* tetragonal RuNi3Y4Si4 in #115: DFT-r2SCAN volume 18 Å³ per atom
* tetragonal Al2Cu4MnTi in #123: DFT-r2SCAN plasma frequency 4.37 eV, rms Fermi velocity 5.07 ×10⁵ m/s, resistivity times mean free path 14.8 ×10⁻¹⁶ Ω m², lowest plasma frequency 4.30 eV, highest plasma frequency 4.52 eV, resistivity times mean free path along best axis 12.9 ×10⁻¹⁶ Ω m²
* Mo3S4Se2 in Cm, at 4 GPa: PET-MAD-S 1.6+D3(BJ) (machine-learned potential) volume 17 Å³ per atom
* orthorhombic SnIn3 in #71: DFT-r2SCAN states at Fermi level with spin-orbit coupling 0.45 per eV per atom
* chalcopyrite silver indium telluride, Te self-interstitial (Te_i): r2SCAN+rVV10 with HSE06 band edges zero phonon line (electron capture at charge +1) 0.80 eV, relaxation energy (electron capture at charge +1) 0.20 eV, mean phonon energy (electron capture at charge +1) 12 meV, lower bound on the Huang Rhys factor (electron capture at charge +1) 16.0, classical barrier to nonradiative capture (electron capture at charge +1) 0.45 eV, emission peak if radiative (electron capture at charge +1) 0.60 eV
* hexagonal PdHfAs in #189: DFT-r2SCAN bulk modulus 158 GPa
* tetragonal AuPt6Ni in #123: DFT-r2SCAN resistivity times mean free path along worst axis 11.1 ×10⁻¹⁶ Ω m²
* triclinic Al2Fe3Si3 in #2, Sn-for-Si substitution (SnSi) (6-fold site), 1-in-12 replacement: OFR2 (remark: doubtful: it includes the strain energy of another functional's geometry) substitution energy 1.5 eV
* cubic thallium iodide (TlI) in #225: r2SCAN+rVV10 shear modulus 7 GPa, Young's modulus 18 GPa
* monoclinic CuYCaS3 in #11: DFT-r2SCAN mean Bader basin volume (Ca) 13.7 Å³, mean Bader basin volume (Y) 14.1 Å³, mean Bader basin volume (Cu) 12.7 Å³, mean Bader basin volume (S) 29.1 Å³
* monoclinic WCu2O5 in #12: DFT-r2SCAN volume 13 Å³ per atom
* FrLaTe4 in P4/nbm: r2SCAN+rVV10 mean Bader basin volume (Fr) 46.0 Å³, mean Bader basin volume (La) 23.1 Å³, mean Bader basin volume (Te) 41.7 Å³
* orthorhombic CuNiMg6 in #38: DFT-r2SCAN width of hyperbolic range 0.00 eV, mean interband ε2 from 800 to 2500 nm 43
* SrNiCu2 in R-3m, (10-10) surface, 4.7 Å film: PET-OMat-S (machine-learned potential) surface energy 1.0 J/m²
* defect chalcopyrite CdAl2Te4 in I-4, Te vacancy: r2SCAN+rVV10 with HSE06 band edges unpaired electrons (charge +2) 0.00, unpaired electrons (charge 0) 0.00, unpaired electrons (charge -1) 1, unpaired electrons (charge -2) 0.00
* cubic PtCa8N4 in #216: DFT-r2SCAN calculated least direct gap 0.69 eV, calculated band gap with spin-orbit coupling 0.46 eV
* C6H10Cl2N2O in P-1: r2SCAN+rVV10 elastic constant (C11) 33.5 GPa, elastic constant (C12) 16.7 GPa, elastic constant (C13) 21.5 GPa, elastic constant (C22) 20.9 GPa, elastic constant (C23) 12.0 GPa, elastic constant (C33) 29.9 GPa
* monoclinic CuK2RbF6 in #14: DFT-r2SCAN energy of formation -2.5 eV per atom
* Ba2GaNbO6 in Fm-3m, O vacancy: r2SCAN with HSE06 band edges zero phonon line (hole capture at charge +1) 3.28 eV, relaxation energy (hole capture at charge +1) 0.97 eV, mean phonon energy (hole capture at charge +1) 57 meV, lower bound on the Huang Rhys factor (hole capture at charge +1) 17.1, emission peak if radiative (hole capture at charge +1) 2.31 eV
* orthorhombic Sc5Se4S in #71: DFT-r2SCAN states at the Fermi level 0.60 per eV per atom
* monoclinic VHfNaSe4 in #8: r2SCAN+rVV10 distance to the next valence band of its spin 0.02 eV
* cubic cobalt triphosphide (CoP3) in #204: revPBE isotropic shear modulus 114 GPa, isotropic Young's modulus 271 GPa, isotropic Poisson's ratio 0.185, elastic constant C11 305 GPa, elastic constant C12 62.5 GPa, elastic constant C13 62.5 GPa
* rhombohedral CeNiB2O6 in #148, (10-14)-oriented surface, against: water: band alignment (HSE06, as a correction to r2SCAN+U) margin for making hydrogen at pH 7 by HSE06 -0.45 eV, margin for making oxygen at pH 7 by HSE06 2.19 eV, limiting margin for splitting neutral water by HSE06 -0.45 eV
* orthorhombic RaH4S3 in #26: r2SCAN+rVV10 shifted to the HSE06 gap refractive index at long wavelengths 1.87, electronic permittivity 3.51, refractive index at 589 nm 1.92, birefringence at long wavelengths 0.092, birefringence at 589 nm 0.105, Abbe number 27
* trigonal MgHg2SSe2 in #164: SCAN+rVV10 calculated band gap 0.0 eV
* orthorhombic AuNiLaCa in #38: DFT-r2SCAN states at the Fermi level 0.75 per eV per atom
* orthorhombic Pt4Pd2Ge3 in #38, uniaxial strain ∥ [010]: +1%: DFT-PBEsol density of states within about 0.2 eV of the Fermi level 0.223 states/eV per atom, energy relative to the unstrained cell 0.433 meV/atom, uniaxial stress, positive in tension 0.811 GPa
* InAl3As4 in P1: DFT-r2SCAN volume 24 Å³ per atom
* triclinic SrBa3Sb2O9 in #2, F-for-O substitution (FO), 2i site at (0.42, 0.26, 0.57), under the growth conditions most favorable for the defect: r2SCAN with HSE06 band edges formation energy with Fermi level in mid gap 0.52 eV
* C12H10N2S2Sn in P-1: r2SCAN+rVV10 hole mass (at 4° from [10−1]) 3.4 m_e, hole mass (at 25° from the normal to the ac plane) 10 m_e
* SrMn2P2 in I4/mmm, at 300 K: DFT-r2SCAN lattice thermal conductivity within one 100 nm grain (a) 4.9 W/(m K), lattice thermal conductivity within one 100 nm grain (b) 4.9 W/(m K), lattice thermal conductivity within one 100 nm grain (c) 2.0 W/(m K)
* Ca2V(PO4)(P2O7) in P21/c: r2SCAN+U nearest neighbours (P–O) 1.49 Å, nearest neighbours (V–O) 1.96 Å, nearest neighbours (Ca–O) 2.31 Å